r2SCAN+rVV10 gives Fd3̄m LaRh₂(100) grown on Pm3̄m SrHg(110), coincidence cell 4 a work of separation of 2.01 J/m², a shortest distance across of 2.68 Å and a contact potential of 0.938 eV.